Calculated properties

At the MACE-MPA-0 (machine-learned potential) level, Ba2LaTaO6 [R-3] (+1.2% biaxial strain in the (10-10) plane) shows a min. optical phonon freq. at Γ (imag. as negative) of 59.01 cm-1.